DFT results

Bi2O7Sr2 (Imma, No. 74), O self-interstitial (O_i) | r²SCAN with HSE06 band edges | photoluminescence linewidth at room temperature for recombination of a valence-band hole with the defect in charge state 0 0.42 eV
BeGeN2 (Pna21), C on N's site, site 4a at 0.09 0.63 0.39 | r²SCAN with HSE06 band edges | full width at half maximum of the emission band at room temperature for electron capture at charge 0 0.65 eV
AlInTe3 (Cc, No. 9), Te on the In site (TeIn) | r²SCAN+rVV10 with HSE06 band edges (remark: further charges may be stable) | full width at half maximum of the emission band at room temperature for electron capture at charge 0 0.32 eV
Li3AlN2 (Ia-3), N vacancy, site 8a at 0 0 0 | r²SCAN with HSE06 band edges | full width at half maximum of the emission band at room temperature for electron capture at charge +2 0.55 eV